First-principles data

Formula & Space group & Method & Refractive index at long wavelengths & Electronic permittivity & Refractive index at 589 nm & Birefringence at long wavelengths & Birefringence at 589 nm & Abbe number \\
\hline
K2BiHCl6 & P1 & r2SCAN shifted to the HSE06 gap + spin-orbit coupling & 1.81 & 3.27 & 1.87 & 0.074 & 0.087 & 18 \\